Simulation summary

When Fe in an interstitial position in kyanite (Al2SiO5) is calculated with the study of a defect (r2SCAN, against HSE06's band edges), the defect formation energy at mid-gap under the most favorable growth conditions is 4.67 eV and the interstitial formation energy at mid-gap (elemental reference) is 4.67 eV. We ran the study of a defect (r2SCAN+rVV10, against HSE06's band edges, with one trapped carrier's self-interaction removed) on an Ag-on-Cd substitution in ordered CdSe0.8S0.2 (space group P3m1, trigonal) and found that its defect formation energy at mid-gap under the most favorable growth conditions is 0.56 eV. When a Pd-on-Ag substitution in LiAgCdSiS4 (space group I-4, tetragonal) is calculated with the study of a defect (r2SCAN+rVV10, against HSE06's band edges), the defect formation energy at mid-gap under the most favorable growth conditions is 1.29 eV. When Ni in an interstitial position in In4SnSe4 (space group Pa-3, cubic) is calculated with the study of a defect (r2SCAN, against HSE06's band edges), the defect formation energy at mid-gap under the most favorable growth conditions is 1.55 eV and the interstitial formation energy at mid-gap (elemental reference) is 1.20 eV. We ran the study of a defect (r2SCAN, against HSE06's band edges) on a Pd-on-Bi substitution in Bi4V2O11 (space group P21/c, monoclinic) and found that its defect formation energy at mid-gap under the most favorable growth conditions is 1.66 eV. When a P-on-S substitution in Ag3Al5S9 (space group P1, triclinic) is calculated with the study of a defect (r2SCAN+rVV10, against HSE06's band edges), the defect formation energy at mid-gap under the most favorable growth conditions is -0.22 eV.